formula  space group  method  result
monoclinic As₂P  Cm  r2SCAN and r2SCAN+rVV10  highest polar LO phonon frequency 384 cm^-1
tetragonal Ti-Ag compound TiAg₃  P4/nmm  r²SCAN  absorption cross section per unit volume of a small sphere in water from 400 to 700 nm 22 μm²/μm³; absorption cross section per unit volume of a small sphere in water from 700 to 1350 nm 3.9 μm²/μm³